Simulation summary

Task: estimate the PBEsol result for MgZn2-type Cd2Ca.
Answer: volume of the conventional unit cell (12 atoms) 289.3 Å³

Task: estimate the MACE-MPA-0 (machine-learned potential) result for Cu5O8 (No. 216).
Answer: volume of the conventional unit cell 565.4 Å³, number of atoms in the cell 52 and volume per atom 10.87 Å³

Task: estimate the optB86b-vdW result for W2VSi6 (No. 69).
Answer: unit-cell volume 481.2 Å³ and number of formula units Z 4

Q: What does GFN1-xTB (tight binding) give for Cu2BeBr2Cl2 (No. 42)?
A: The conventional cell volume (28 atoms) is 651.2 Å³.

Task: estimate the r2SCAN+D3(BJ)-ATM result for strontium stannate (SrSnO3) (No. 63).
Answer: unit cell volume (20 atoms) 262.8 Å³ and volume per atom 13.14 Å³

Task: estimate the r2SCAN+rVV10 result for wurtzite AlP (P63mc).
Answer: unit-cell volume (4 atoms) 81.82 Å³

Task: estimate the r2SCAN+rVV10 result for RuTh6Te2 (No. 189).
Answer: volume of the conventional unit cell 256.2 Å³ and number of formula units Z 1

Q: What does r2SCAN+rVV10 give for Ca4N2S (No. 62)?
A: The volume of the conventional unit cell is 514.6 Å³ and the number of atoms in the cell is 28.